a-ZrO₂-SiO₂-Y₂O₃ (molar ratio 50:33.7:16.3) | r2SCAN+rVV10 (remark: a learned potential made the glass) | specific heat capacity in the harmonic approximation at 500 K 0.605 J g⁻¹ K⁻¹ | specific heat capacity in the harmonic approximation at 600 K 0.629 J g⁻¹ K⁻¹
orthorhombic NiSi (111)/cubic SrMg (100) interface | r2SCAN+rVV10 | separation work 2.53 J/m^2 | smallest cross-interface atomic separation 2.42 angstrom | ΔΦ (NiSi relative to SrMg) 1.23 eV
CrSb₂Se₄ (C2/m) | r2SCAN+rVV10 | average Cr Bader charge 1.13 e | average Sb Bader charge 0.99 e | average Se Bader charge -0.78 e
barium orthothiosilicate (Ama2) | r2SCAN-L | theoretical electronic band gap 3.28 eV